Calculated properties

* K3TlCl4 in I4/mmm: r2SCAN+rVV10 VB1–VB2 splitting 1.74 eV
* HfTi2 in P-62m: r2SCAN+rVV10 DOS near EF (about ±0.2 eV) 0.818 states/eV per atom
* C8H7KO2S in P21/c: r2SCAN+rVV10 shifted to the HSE06 gap RI (long-wavelength limit) 1.78, ε_inf 3.17, n(589 nm) 1.83, long-wavelength birefringence 0.134, Δn at 589 nm 0.150, νd 22
* ordered Ge0.4375Si0.5625 in Pm, aluminum incorporated on the germanium sublattice (Al_Ge), Wyckoff site 1a, (x, y, z) = (0.63, 0, 0.63), atomic chemical potentials minimizing the defect formation energy: r2SCAN with HSE06 band edges E_form at the VBM (q = 0) 0.75 eV, E_form at the VBM (q = -1) 0.77 eV